Simulation summary

Q: What does r2SCAN+rVV10 give for In4SbTe3 (I4/mmm)?
A: The formation energy is -0.34 eV per atom.

Q: What does TPSS give for Hf5S4Se6 (C2/m, No. 12) (remark: doubtful: it includes the strain energy of another functional's geometry)?
A: The formation energy is -1.47 eV per atom.

Task: estimate the r2SCAN+D3(BJ)-ATM result for CO2 (P4_2/mnm, No. 136).
Answer: formation energy -1.40 eV per atom

Q: What does PET-MAD-S 1.6 (machine-learned potential) give for SnIn2Se4 (R-3m, No. 166) (R-3m ordering, 20% unlike pairs) (remark: doubtful: it includes the strain energy of another functional's geometry)?
A: The formation energy is -0.57 eV per atom.

Task: estimate the PBEsol result for Rb2BaCd2Se4 (C2/m, No. 12).
Answer: formation energy -1.13 eV per atom

Q: What does r2SCAN give for Hf5C4O (Immm, No. 71)?
A: The formation energy is -1.51 eV per atom.

Task: estimate the r2SCAN result for Sc2RhAu (P4/mmm).
Answer: formation energy -0.90 eV per atom

Task: estimate the r2SCAN result for Ca2NiRhN2 (Pmmm).
Answer: formation energy -0.73 eV per atom